monoclinic Ta2O5 (110) with a hexagonal Ti (10-11) overlayer
functional: r2SCAN+rVV10
shortest nearest-neighbor distance across the interface: 1.93 Å
dipole potential step across the interface: 0.83 eV

B2 MnPd [Pm-3m], +2.4% biaxial strain in the (001) plane, other dimensions held
functional: PBEsol
remark: not the ground state
lowest ω_opt(Γ) (< 0 if imaginary): 185.9 cm⁻¹

NaTl2PS4 [I-42m]
functional: r2SCAN+rVV10
average electron effective mass: 0.66 m₀

Hf2Gd2O5S2 [I4/mmm, tetragonal], T = 300 K
functional: r2SCAN
median mean free path of heat carriers: 50 nm
median vg of heat-carrying phonons: 2.6 km s⁻¹
median lifetime of the phonons responsible for heat conduction: 17 ps

RuFe3Ta2 [P6_3/mmc, hexagonal]
functional: r2SCAN+SOC
magnetic anisotropy constant K: -6.39 MJ/m³
magnetic anisotropy energy (MAE): -1.1 meV per magnetic atom

Ti3AsN2 [P6_3/mmc, hexagonal]
functional: r2SCAN
average Bader charge of Ti: 1.64 e
average Bader charge of As: -1.20 e
average Bader charge of N: -1.86 e

CuPt8Pd2 [C2/m, monoclinic]
functional: r2SCAN
Re εr at 633 nm wavelength: -22
imaginary part of the relative permittivity at 633 nm: 22

ordered Ta0.5Nb0.5Mo4 [Cmmm, orthorhombic], biaxial ε∥ = +2%, (001) plane
functional: MACE-MPA-0 (machine-learned potential)
mean atomic volume: 16.4 A^3/atom

Cr2OTeBr2 [Pmmn, orthorhombic], at p = 1 GPa
functional: MS-B86bl
magnetization M: 1.05 μB per atom

MnCr2Ta [F-43m, cubic]
functional: HSE06
C44: 85.07 GPa
Poisson's ratio (Voigt–Reuss–Hill average): 0.302
vL (polycrystal): 6.111 km s⁻¹
speed of sound (shear waves, polycrystal): 3.252 km s⁻¹
Debye characteristic temperature from elastic data: 464.4 K

In0.875Al0.125Sb/In0.75Ga0.25Sb on In0.875Al0.125Sb(001)
functional: HSE06+SOC
remark: a layer has next to no gap
conduction-band edge of the second layer above that of the first layer: -0.233 eV
valence-band edge of the first layer above that of the second layer: -0.084 eV
calculated bandgap of the first layer: 0.305 eV
calculated bandgap of the second layer: -0.011 eV

zinc-blende InP [F-43m], (311) surface
functional: r2SCAN+rVV10
remark: may be polar
specific surface energy: 1.03 J/m2
experiment: InP (F-43m): surface energy 0.86 J/m² (single crystal, (110) face, indentation bend fracture)

CeSi2O6 [P-31m, trigonal]
functional: HSE06
calculated smallest direct band-gap energy Eg,dir: 3.33 eV

ZnPtTi [P4/nmm, tetragonal]
functional: PBEsol
incompressibility: 149 GPa

C14H22O4 [P-1, triclinic]
functional: r2SCAN+rVV10
electron occupation of the 2p subshell per carbon atom: 2.8
C 2p-band center vs. VBM (occupied states): -4.96 eV
electron occupation of the 1s subshell per hydrogen atom: 0.7
H 1s-band center vs. VBM (occupied states): -5.07 eV
electron occupation of the 2p subshell per oxygen atom: 4.5
O 2p-band center vs. VBM (occupied states): -4.33 eV

Zn6Pt2Rh [C2/m, monoclinic]
functional: r2SCAN
optical absorption per unit volume of a small spherical particle in water between 400 and 700 nm: 19 μm²/μm³
optical absorption per unit volume of a small spherical particle in water between 700 and 1350 nm: 4.5 μm²/μm³

C12H17Cl2NO4 [P-1]
functional: r2SCAN+rVV10
average electron effective mass: 6.60 m₀

Sn (100) on CaF2 (110)
functional: r2SCAN+rVV10 with HSE06 band edges
Schottky barrier Φn: 4.48 eV

MgCuYTe3 [P2_1/m, monoclinic], electrons in the conduction band
functional: HSE06+SOC
peak relaxation-time-normalized power factor at 300 K: 4.3 ×10¹⁰ W/(m K² s)
peak relaxation-time-normalized power factor at 600 K: 13 ×10¹⁰ W/(m K² s)
peak relaxation-time-normalized power factor at 900 K: 23 ×10¹⁰ W/(m K² s)

PbHgTe2 [P-4m2, tetragonal]
functional: r2SCAN
calculated minimum vertical band gap: 1.072 eV

tetragonal dizinc titanate, substitutional nitrogen on the oxygen site (N_O), on the 8d position, fractional coordinates 0.02, 0.26, 0.25
functional: r2SCAN with HSE06 band edges
spectral width of the emission at T = 300 K (e⁻ capture, initial q = 0): 0.62 eV

MgGeAs2 [I-42d]
functional: HSE06
κL along the highest-κL direction (BTE, HSE06, 300 K): 17.13 W/(m·K)

Ag5Ca2 [Ibam, orthorhombic]
functional: r2SCAN
density of states at the Fermi energy: 0.38 per eV per atom

Ga2FeLa6 [P-62m, hexagonal]
functional: r2SCAN
minimum La–Fe interatomic distance: 3.02 Å
minimum La–Ga interatomic distance: 3.17 Å